Formula	Space group	System	Theory	Density of states within about 0.2 eV of the Fermi level [states/eV per atom]
Sc2Cu2Zn	P4/mbm	(1 0 0) slab, film 3.5 angstroms in thickness	PBEsol	0.833